Calculated properties

CaBe2Ge2-type SmNi₂As₂ by anisotropic Eliashberg theory in PBEsol → anisotropic Eliashberg Tc 0.5 K